First-principles data

* Y4RhTeSe2 [P2/m]: r²SCAN+rVV10 theoretical energy gap including spin-orbit interaction 0.00 eV
* monoclinic Cs3Sr2UTe6 [C2/m]: HSE06 hybrid DFT theoretical bandgap 1.54 eV